When SiO2 (silica) (Pna21) is calculated with rigid-ion Morse (force field) (remark: doubtful), the conventional cell volume is 181.6 Å³ and the number of formula units Z is 4. We ran PBE+D3(BJ) on Ti2Sn2S7Se (P3m1) and found that its conventional cell volume is 249.5 Å³ and its number of atoms in the cell is 12.